SevenNet-0 (machine-learned potential) predicts that SnZnAsSb in #24 has a conventional cell volume of 467.0 Å³ and a number of atoms in the cell of 16.